DFT results

InZn8Mg3Te12 (#1), (001) surface by r2SCAN => E_surf 0.27 J m-2
Nb4SrO6 (#123), evaluated at temperature T = 300 K by r2SCAN => median speed of heat-carrying phonons along the highest-κ direction 2.3 km/s, median heat-carrier lifetime in the most thermally conductive direction 3.2 ps